Simulation summary

Formula	Space group	Method	Result
cesium bismuth bromide	P-3m1	revPBE	cell volume V 658.6 Å³; number of atoms in the cell 14
Ta5WC6 (tantalum tungsten carbide)	C2/m	optB88-vdW	unit cell volume 267.3 Å³; number of formula units Z 2
C4H8N10O8	P-1	rVV10	unit cell volume (30 atoms) 289.6 Å³
Nb4Au	I4/m	vdW-DF3-opt2	unit cell volume 177.3 Å³; number of formula units Z 2
Na3InF6	Fm-3m	MACE-MPA-0+D3(BJ) (machine-learned potential)	unit cell volume (40 atoms) 621.7 Å³
chromium(II) fluoride	P2_1/c	MS2	cell volume V 79.38 Å³; number of atoms in the cell 6
intermetallic Zr3Au6Fe2Co	C2/m	HSE06	conventional cell volume (Z = 2) 390.3 Å³
WVS4 (tungsten vanadium sulfide)	P-6m2	PBE+D3(BJ)	unit cell volume 101.5 Å³; number of formula units Z 1; volume per atom 16.92 Å³
Li2Si (lithium silicide)	R-3m	r2SCAN	unit cell volume (hexagonal axes) 301.9 Å³; number of formula units Z 6
RbNaCdSe2 (rubidium sodium cadmium selenide)	I-4m2	TPSS	volume of the unit cell 305.1 Å³; number of atoms in the cell 10; volume per atom 30.51 Å³
CsLiBr2 (cesium lithium bromide)	P4/nmm	PBE	unit-cell volume 276.8 Å³; number of formula units Z 2
intermetallic Cu10In7	C2/m	r2SCAN	volume of the unit cell (68 atoms) 1095 Å³
Zr2WTi2C5 (zirconium tungsten titanium carbide)	R-3m	HSE06	volume of the unit cell (hexagonal axes, 60 atoms) 667.0 Å³
Ca3Hf2ZrO9 (calcium hafnium zirconium oxide)	Cmmm	HSE06	cell volume (30 atoms) 411.8 Å³
HfTe2S	P2_1/m	r2SCAN+D3(BJ)	cell volume 202.7 Å³; number of formula units Z 2
Ba2Ti3Sb4 (barium titanium antimonide)	Ibam	r2SCAN	volume of the unit cell 1130 Å³; number of atoms in the cell 36